{"formula": "SnGeTe2", "sg": "Pm", "xc": "r2SCAN+rVV10", "C_v(50 K) [J/(mol K)]": 58.0, "C_v(100 K) [J/(mol K)]": 85.2, "C_v(200 K) [J/(mol K)]": 95.6, "C_v(298 K) [J/(mol K)]": 98.0, "C_v(600 K) [J/(mol K)]": 99.2, "C_v(1000 K) [J/(mol K)]": 99.6}
{"formula": "monoclinic C₂H₈CaO₆P₂", "sg": "C2/c, monoclinic", "xc": "r2SCAN+rVV10", "C_v(50 K) [J/(mol K)]": 42, "C_v(100 K) [J/(mol K)]": 99, "C_v(200 K) [J/(mol K)]": 173, "C_v(298 K) [J/(mol K)]": 226, "C_v(600 K) [J/(mol K)]": 325, "C_v(1000 K) [J/(mol K)]": 386}
{"formula": "rhombohedral BeS", "sg": "R3m, rhombohedral", "xc": "DFT-r2SCAN", "C_v(50 K) [J/(mol K)]": 2.4, "C_v(100 K) [J/(mol K)]": 10.8, "C_v(200 K) [J/(mol K)]": 26.6, "C_v(298 K) [J/(mol K)]": 36.0, "C_v(600 K) [J/(mol K)]": 45.6, "C_v(1000 K) [J/(mol K)]": 48.2, "observed": "BeS (F-43m): heat capacity 34 J/(mol K) (298 K)"}
{"formula": "monoclinic TeO₃", "sg": "C2/m, monoclinic", "xc": "r2SCAN+rVV10", "C_v(50 K) [J/(mol K)]": 10.0, "C_v(100 K) [J/(mol K)]": 24.8, "C_v(200 K) [J/(mol K)]": 51.2, "C_v(298 K) [J/(mol K)]": 69.2, "C_v(600 K) [J/(mol K)]": 90.0, "C_v(1000 K) [J/(mol K)]": 96.0}
{"formula": "zircon-type LuVO4", "sg": "I41/amd", "xc": "DFT-r2SCAN", "C_v(50 K) [J/(mol K)]": 19.2, "C_v(100 K) [J/(mol K)]": 51.6, "C_v(200 K) [J/(mol K)]": 90.6, "C_v(298 K) [J/(mol K)]": 111.0, "C_v(600 K) [J/(mol K)]": 135.6, "C_v(1000 K) [J/(mol K)]": 144.0}
{"formula": "monoclinic BiMnO(PO₄)", "sg": "P2₁/c, monoclinic", "xc": "r2SCAN+U", "C_v(50 K) [J/(mol K)]": 31.2, "C_v(100 K) [J/(mol K)]": 70.4, "C_v(200 K) [J/(mol K)]": 117.6, "C_v(298 K) [J/(mol K)]": 144.0, "C_v(600 K) [J/(mol K)]": 179.2, "C_v(1000 K) [J/(mol K)]": 191.2}
{"formula": "Ni2PtSi4", "sg": "R-3m", "xc": "DFT-r2SCAN", "C_v(50 K) [J/(mol K)]": 28.7, "C_v(100 K) [J/(mol K)]": 74.2, "C_v(200 K) [J/(mol K)]": 131.6, "C_v(298 K) [J/(mol K)]": 152.6, "C_v(600 K) [J/(mol K)]": 168.7, "C_v(1000 K) [J/(mol K)]": 172.2}
{"formula": "monoclinic SrTi₂O₅", "sg": "C2, monoclinic", "xc": "DFT-r2SCAN", "C_v(50 K) [J/(mol K)]": 24.8, "C_v(100 K) [J/(mol K)]": 63.2, "C_v(200 K) [J/(mol K)]": 121.6, "C_v(298 K) [J/(mol K)]": 152.0, "C_v(600 K) [J/(mol K)]": 184.8, "C_v(1000 K) [J/(mol K)]": 193.6}